DFT results

r2SCAN+rVV10 gives the IrBi2 (001) surface (space group P21/c, #14) (top layer Bi, then Bi and Ir) a tensile surface stress averaged over directions of 0.0 N/m.
DFT-r2SCAN gives BaYScO4 (space group Pnma) a nearest neighbours (Sc–O) of 1.94 Å, a nearest neighbours (Y–O) of 2.24 Å and a nearest neighbours (Ba–O) of 2.65 Å.
DFT-PBEsol predicts that GdCuO2 (space group P63/mmc) has a magnetic moment of 1.8 μB per atom.
DFT-r2SCAN predicts that NiAl2Si (space group Pnma, #62) has an interband ε2 (0.5 eV) of 80, an interband ε2 (0.75 eV) of 47, an interband ε2 (1 eV) of 39, an interband ε2 (1.25 eV) of 33, an interband ε2 (1.5 eV) of 28 and an interband ε2 (2 eV) of 29.
DFT-r2SCAN predicts that SrPdZn2In (space group Imm2, #44) has an elastic constant (C44) of 29.1 GPa, an elastic constant (C55) of 24.8 GPa and an elastic constant (C66) of 15.8 GPa.
DFT-HSE06 gives Ag2RuF6 (space group P42/mnm, #136) a theoretical least direct gap of 2.28 eV.
r2SCAN with HSE06 band edges gives an oxygen vacancy defect in Bi2Mg4O9 (space group P-3c1, #165) (site 12g at 0.03 0.37 0.92) (remark: further charges may be stable) a zero phonon line (electron capture at charge +2) of 1.68 eV, a relaxation energy (electron capture at charge +2) of 0.89 eV, a mean phonon energy (electron capture at charge +2) of 49 meV, a lower bound on the Huang Rhys factor (electron capture at charge +2) of 18.4, a classical barrier to nonradiative capture (electron capture at charge +2) of 0.17 eV and an emission peak if radiative (electron capture at charge +2) of 0.79 eV.
r2SCAN+U gives Co(VO)2(PO4)2 (space group P21/c, #14) a field gradient Vzz (Co) of 8.86 ×10²¹ V/m², a field gradient's asymmetry (Co) of 0.88, a quadrupole coupling size (Co) of 89.9 MHz, a highest NQR line (Co) of 17.7 MHz, a field gradient Vzz (V) of 7.17 ×10²¹ V/m² and a field gradient's asymmetry (V) of 0.16.
DFT-r2SCAN predicts that Co2TaSi2 (space group I4/mmm) has a lowest optical phonon at the zone centre (negative if imaginary) of 128.4 cm⁻¹.
r2SCAN+rVV10 with HSE06 band edges gives Cr on Sb's site in rhombohedral SbI3 (space group R-3) a zero phonon line (hole capture at charge -1) of 1.44 eV, a relaxation energy (hole capture at charge -1) of 0.58 eV, a mean phonon energy (hole capture at charge -1) of 11 meV, a lower bound on the Huang Rhys factor (hole capture at charge -1) of 53.9, a classical barrier to nonradiative capture (hole capture at charge -1) of 0.31 eV and an emission peak if radiative (hole capture at charge -1) of 0.86 eV.
DFT-r2SCAN predicts that U2O2Te (space group I4/mmm, #139) has a nearest neighbours (U–O) of 2.35 Å and a nearest neighbours (U–Te) of 3.44 Å.
r2SCAN shifted to the HSE06 gap gives Y(SH)S (space group P21/m, #11) a refractive index at 589 nm (nearly perpendicular to the ab plane) of 2.34, a refractive index at 589 nm (along b) of 2.38 and a refractive index at 589 nm (at 3° from a) of 2.45.
Experiment gives InBr (Cmcm) a static permittivity of 34.7. DFT-PBEsol gives InBr (space group Fm-3m) (remark: doubtful) a static dielectric constant of 28.
r2SCAN+rVV10 predicts that YAlSe3 (space group Cmc21, #36) has a layer spacing in the crystal of 10.39 Å and a shortest contact between layers of 3.96 Å.
r2SCAN+rVV10 gives Ca2La3Bi3 (space group P63/mcm) a field gradient Vzz (Ca) of 1.41 ×10²¹ V/m², a field gradient's asymmetry (Ca) of 0.00, a quadrupole coupling size (Ca) of 1.39 MHz, a highest NQR line (Ca) of 0.297 MHz, a field gradient Vzz (La) of -5.54 ×10²¹ V/m² and a field gradient's asymmetry (La) of 0.44.
LAK predicts that CoMn (space group Pm-3m, #221) has a density of states within about 0.2 eV of the Fermi level of 1.214 states/eV per atom, a mean Fermi velocity of 2.301 10⁵ m/s, a spin polarisation near the Fermi level of -80.32 % and a largest spin moment on one atom of 3.478 μB.
DFT-r2SCAN predicts that YGaO3 (space group C2/c, #15) has an elastic constant (C11) of 199 GPa, an elastic constant (C12) of 120 GPa, an elastic constant (C13) of 117 GPa, an elastic constant (C22) of 135 GPa, an elastic constant (C23) of 66.6 GPa and an elastic constant (C33) of 252 GPa.
r2SCAN with HSE06 band edges gives O vacancy in CaZn(CO3)2 (space group R-3) a zero phonon line (electron capture at charge +1) of 3.78 eV, a relaxation energy (electron capture at charge +1) of 2.05 eV, a mean phonon energy (electron capture at charge +1) of 88 meV, a classical barrier to nonradiative capture (electron capture at charge +1) of 0.37 eV, an emission peak if radiative (electron capture at charge +1) of 1.74 eV and an emission width at 300 K (electron capture at charge +1) of 1.03 eV.
DFT-r2SCAN predicts that La3In3Al2 (space group Cmcm, #63) has a magnetisation of 0.096 T and a spin polarisation at Fermi level of 11 %.
DFT-r2SCAN predicts that HgB2GeO6 (space group R-3, #148) (-2.25% biaxial strain in the (11-20) plane) has an electron effective mass of 0.49 electron masses.
DFT-r2SCAN gives RbNaDy2O4 (space group P63/mmc) a formation energy of -3.0 eV per atom.
DFT-r2SCAN gives Rh2RuIrSe8 (space group P2/m, #10) a unscreened plasma energy of free electrons of 3.22 eV, a least unscreened plasma energy over polarisations of 3.11 eV, a lowest plasmon of 21.71 eV, a sunlight absorbed by an opaque piece of 55 %, a daylight through a 10 nm film of 25 % and a width of hyperbolic range of 0.00 eV.
DFT-r2SCAN predicts that LaSc2Zn (space group P4/mmm, #123) has a wavelength (dip in reflectance) of 620 nm and a reflectance (dip in reflectance) of 55 %.
r2SCAN+rVV10 gives Ta2PtSe4S2 (space group C2/m, #12) a plasma frequency of 2.31 eV, a rms Fermi velocity of 5.79 ×10⁵ m/s, a resistivity times mean free path of 55.6 ×10⁻¹⁶ Ω m², a lowest plasma frequency of 0.32 eV, a highest plasma frequency of 3.87 eV and a resistivity times mean free path along best axis of 20.3 ×10⁻¹⁶ Ω m².